{"formula": "K2Pb2S3", "sg": "I213", "xc": "DFT (r2SCAN)", "net magnetization [μB/atom]": 0.00}
{"formula": "RbPoF5", "sg": "#46", "xc": "DFT (r2SCAN)", "net magnetization [μB/atom]": 0.00}
{"formula": "Li2AgP", "sg": "#15", "xc": "r2SCAN+rVV10", "net magnetization [μB/atom]": 0.00}
{"formula": "holmium(III) sulfide", "sg": "#148", "xc": "r2SCAN+rVV10", "remark": "4f moments left out", "net magnetization [μB/atom]": 0.00}
{"formula": "SeBr4", "sg": "I-42m", "xc": "r2SCAN+D4", "net magnetization [μB/atom]": 0.00}
{"formula": "TmNiBeSi", "sg": "Cmc21", "xc": "DFT (PBE)", "remark": "4f moments left out", "net magnetization [μB/atom]": 0.00}
{"formula": "Ba5Ta4S15", "sg": "#12", "xc": "r2SCAN+rVV10", "net magnetization [μB/atom]": 0.00}
{"formula": "LaAc2Al3", "sg": "#194", "xc": "DFT (r2SCAN)", "net magnetization [μB/atom]": 0.00}